DFT results

Calculations on Al3CuRuPt (Pmm2) with DFT (PBEsol) yield a conventional cell volume (Z = 1) of 96.05 Å³ and a volume per atom of 16.01 Å³.
Calculations on FeInZn3O6 (R3m) with DFT (r2SCAN) (remark: doubtful) yield a conventional cell volume (hexagonal axes, Z = 3) of 395.0 Å³ and a volume per atom of 11.97 Å³.